DFT results

* Al4Se3SCl4 in No. 156: PET-OMAD-S+D3(BJ) (machine-learned potential) V/N 23.8 A^3/atom
* Ni3CuO (nickel copper oxide) in No. 221: DFT (r2SCAN) V/N 10.5 A^3/atom
* In3SbSeS in No. 63: DFT (r2SCAN) V/N 25.4 A^3/atom
* La2RuAlO6 in R-3: MACE-MPA-0 (machine-learned potential) V/N 12.0 A^3/atom
* MnFeNi2B4 (manganese iron nickel boride) in No. 6: DFT (r2SCAN) V/N 8.1 A^3/atom
* NaCdGaTe3 (sodium cadmium gallium telluride) in No. 8: MACE-MPA-0 (machine-learned potential) V/N 36.2 A^3/atom
* intermetallic BaSrCa in No. 156: DFT (r2SCAN) V/N 54.1 A^3/atom
* Y2Rh4AlGa3 in Amm2: hybrid DFT (HSE06) V/N 17.7 A^3/atom
* Nb2Cr3N5 in P-6m2: DFT (PBEsol) V/N 9.0 A^3/atom
* NiHfSe4 in P-3m1: r²SCAN+rVV10 V/N 21.9 A^3/atom
* TaW2Ge (tantalum tungsten germanide) in No. 129: DFT (r2SCAN) V/N 16.2 A^3/atom
* intermetallic CuZn5 in No. 189: DFT (r2SCAN) V/N 13.4 A^3/atom